Calculated properties

Formula & Space group & Method & Lowest optical phonon at the zone centre (negative if imaginary) [cm⁻¹] & Mean linear thermal expansion coefficient at 300 K [10⁻⁶/K] & Mean Grüneisen parameter at 300 K & Heat capacity at constant pressure at 300 K [J/(mol K)] & Entropy at 298.15 K [J/(mol K)] \\
\hline
SiGe & Pnnm & PET-OMAD-S (machine-learned potential) & 68.52 & 4.335 & 0.588 & 43.36 & 52.68 \\